According to r2SCAN+rVV10, NH4CaBr3 (Pnma) has an electron density of states mass of 0.38 m_e, an effective density of conduction states at 300 K of 5.8e+18 per cm³, a distance to the next conduction band of 0.05 eV, a hole mass of 1.6 m_e, a hole density of states mass of 1.6 m_e and an effective density of valence states at 300 K of 5.1e+19 per cm³.

According to r2SCAN meta-GGA, Pr₂(HPO₃)₃·H₂O (P2₁/c) has an electron density of states mass of 8.8 m_e, an effective density of conduction states at 300 K of 6.5e+20 per cm³, a distance to the next conduction band of 0.00 eV, a hole mass of 26 m_e, a hole density of states mass of 16 m_e and an effective density of valence states at 300 K of 1.6e+21 per cm³.

At the r2SCAN meta-GGA level, Na₂PaNpO₆ (P2₁/c) shows an electron density of states mass of 25 m_e, an effective density of conduction states at 300 K of 3.2e+21 per cm³, a distance to the next conduction band of its spin of 0.00 eV, a distance to the conduction bottom of the other spin of 0.42 eV, a hole mass of 7.5 m_e and a hole density of states mass of 4.9 m_e.

According to r2SCAN+rVV10, Zn₃InAlSe₆ (R3) has an electron density of states mass of 0.18 m_e, an effective density of conduction states at 300 K of 1.9e+18 per cm³, a distance to the next conduction band of 0.74 eV, a hole mass of 0.73 m_e, a hole density of states mass of 1.6 m_e and an effective density of valence states at 300 K of 5.1e+19 per cm³.